Computed values

## monoclinic calcium metavanadate (CaV2O6) [C2/c, No. 15]
r2SCAN+U results
volume of the unit cell (Z = 8): 1200 Å³
volume per atom: 16.66 Å³

## Ba4Sr2Y3Sb3O18 [P1]
DFT-r2SCAN results
volume of the unit cell: 441.3 Å³
number of formula units Z: 1

## orthorhombic lanthanum ferrite (LaFeO3) [Imma, No. 74]
DFT-PBEsol results
volume of the unit cell (Z = 4): 223.0 Å³

## cubic Ru3HgC [Pm-3m, No. 221]
DFT (LDA) results
remark: doubtful
volume of the unit cell: 65.32 Å³
number of formula units Z: 1

## orthorhombic Sr2MgCu [Cmmm, No. 65]
DFT-HSE06 results
volume of the unit cell: 259.1 Å³
number of formula units Z: 2

## orthorhombic AcSn2 [Cmcm, No. 63]
DFT-PBE results
volume of the unit cell: 399.2 Å³
number of atoms in the cell: 12

## triclinic BiPtAlSe4 [P-1, No. 2]
r2SCAN+rVV10 results
volume of the unit cell: 351.1 Å³
number of formula units Z: 2

## tetragonal tungsten trioxide (WO3) [P-421m, No. 113]
WC results
volume of the unit cell (Z = 4): 223.8 Å³

## Dy2V2O7 [Fd-3m]
DFT-r2SCAN results
volume of the unit cell (88 atoms): 996.2 Å³

## hexagonal cadmium sulfide
PET-OMAD-S (machine-learned potential) results
volume of the unit cell: 99.01 Å³
number of formula units Z: 2

## Fr2Cs3RbH6 [Cm]
PET-MAD-S 1.6 (machine-learned potential) results
volume of the unit cell: 765.3 Å³
number of formula units Z: 2

## monoclinic Ta4OsRu3 [C2, No. 5]
DFT-r2SCAN results
volume of the unit cell: 255.8 Å³
number of atoms in the cell: 16
volume per atom: 15.99 Å³

## monoclinic InCdBiBr4Cl2 [C2, No. 5]
PET-OMAD-S (machine-learned potential) results
volume of the unit cell (Z = 2): 602.2 Å³

## Sb2CO5 [Imm2]
SevenNet-l3i5+D3(BJ) (machine-learned potential) results
volume of the unit cell: 201.1 Å³
number of atoms in the cell: 16
volume per atom: 12.57 Å³

## BaIn3 [Cmcm]
DFT-r2SCAN results
volume of the unit cell: 495.2 Å³
number of formula units Z: 4
volume per atom: 30.95 Å³

## NiFe [Pmmn]
DFT-PBEsol results
volume of the unit cell (Z = 2): 43.21 Å³

## cubic WAg [Pm-3m, No. 221]
DFT-r2SCAN results
volume of the unit cell (2 atoms): 32.70 Å³

## LiGaSi [F-43m]
optB86b-vdW results
volume of the unit cell (Z = 4): 201.0 Å³

## trigonal CdSnSeTe [P3m1, No. 156]
DFT (LDA) results
volume of the unit cell (8 atoms): 245.1 Å³

## rhombohedral palladium(II) selenide (PdSe) [R-3m, No. 166]
r2SCAN+rVV10 results
volume of the unit cell (hexagonal axes): 231.9 Å³
number of formula units Z: 6
volume per atom: 19.32 Å³

## perovskite potassium cobalt fluoride
revPBE+D3 results
volume of the unit cell (Z = 1): 70.10 Å³

## tetragonal CaLaAlO4 [I4mm, No. 107]
MACE-MPA-0 (machine-learned potential) results
volume of the unit cell (14 atoms): 172.1 Å³

## rhombohedral CdMn2WO6 [R3, No. 146]
r2SCAN+U+rVV10 results
volume of the unit cell (hexagonal axes): 352.2 Å³
number of atoms in the cell: 30
volume per atom: 11.74 Å³

## tetragonal CaPbCdF6 [P4/nmm, No. 129]
r2SCAN+rVV10 results
volume of the unit cell: 257.6 Å³
number of atoms in the cell: 18

## tetragonal Ir2PtPd [P4/mmm, No. 123]
SevenNet-l3i5 (machine-learned potential) results
volume of the unit cell (4 atoms): 60.06 Å³

## orthorhombic ordered NaCuS0.5Se0.5 [Amm2, No. 38]
r2SCAN+D3(BJ)-ATM results
volume of the unit cell (12 atoms): 265.8 Å³
volume per atom: 22.15 Å³

## Ba2SnSb3 [Pnma]
r2SCAN+rVV10 results
volume of the unit cell: 858.0 Å³
number of formula units Z: 4

## orthorhombic BaLa2Ac2Au4 [Immm, No. 71]
DFT-r2SCAN results
volume of the unit cell: 592.4 Å³
number of atoms in the cell: 18
volume per atom: 32.91 Å³

## monoclinic ordered In0.375Al0.625P [Cm, No. 8]
DFT-PBEsol results
volume of the unit cell (32 atoms): 708.6 Å³

## orthorhombic ScPtCu2 [Pmmn, No. 59]
DFT-r2SCAN results
volume of the unit cell (8 atoms): 116.6 Å³

## tetragonal CsCuO [I4/mmm, No. 139]
DFT-HSE06 results
volume of the unit cell: 600.2 Å³
number of formula units Z: 8
volume per atom: 25.01 Å³

## cubic Sr4TeS3 [Pm-3m, No. 221]
DFT-r2SCAN results
volume of the unit cell: 243.2 Å³
number of formula units Z: 1